DFT results

Q: What does DFT-r2SCAN give for Al1 As4 Ga1 Sc2 (space group Amm2, no. 38)?
A: The unit-cell volume is 410.8 Å³, the number of formula units Z is 2 and the volume per atom is 25.67 Å³.